DFT results

compound & space group & functional & result \\
\hline
Ni3Sn-type LaAl3 & - & PET-OMATPES (a learned potential that was trained on r2SCAN), at its own relaxed structure and not DFT's & cell volume 179.8 Å³; number of formula units Z 2; volume per atom 22.47 Å³ \\
K2ZnPF & P6_3/mmc & r2SCAN+rVV10 & conventional cell volume (Z = 2) 217.7 Å³; volume per atom 21.77 Å³ \\
Mg2CdPb & Pmm2 & RPBE & cell volume V 101.4 Å³; number of formula units Z 1 \\
ordered Hf0.5Ti0.5N & P-3m1 & PET-OMat-S (machine-learned potential) & conventional cell volume 44.60 Å³; number of atoms in the cell 4 \\